Simulation summary

When manganese trifluoride (Pm-3m) is calculated with r2SCAN, the Curie point temperature is 679 K, the magnetic transition temperature from mean-field theory (MFT) is 923 K, the Curie–Weiss temperature is 923 K and the total magnon bandwidth W_mag is 232 meV. As measured, MnF3 (C2/c) has a Curie-Weiss temperature of 8 K.